DFT results

According to r²SCAN + spin-orbit coupling, MoSeS (space group P-6m2) (remark: The undoped crystal's own electrons and holes change the coefficient by 10 μV/K or more up to 10¹⁸ per cm³ at 600 K and up to 10¹⁹ at 900 K, and the second set's often at heavier doping and lower temperature too. Those values hang on the gap, and on giving electrons and holes the same relaxation time. r2SCAN usually makes a gap too narrow. HSE06 gives these bands a gap of 0.97 eV) has a conductivity-to-relaxation-time ratio (undoped, a direction, 600 K) of 0.020 ×10¹⁸ per Ω m s, a conductivity-to-relaxation-time ratio (undoped, a direction, 900 K) of 0.27 ×10¹⁸ per Ω m s, an undoped electrical conductivity over relaxation time along the c axis at 600 K of 0.0042 ×10¹⁸ per Ω m s and an undoped electrical conductivity over relaxation time along the c axis at 900 K of 0.050 ×10¹⁸ per Ω m s.